| formula | space group | method | Fermi-surface rms of the electron group velocity [×10⁶ m/s] | ħω_ln [meV] | α²F(ω)/ω-weighted RMS phonon energy [meV] | λ⟨(ħω)²⟩ [meV²] | energy below which phonons contribute 50% of the EPC constant λ [meV] | high-energy cut-off of the phonon spectrum [meV] |
|---|---|---|---|---|---|---|---|---|
| PtAuAl4 | P4/mmm | r²SCAN | 1.09 | 18 | 26 | 260 | 27 | 44 |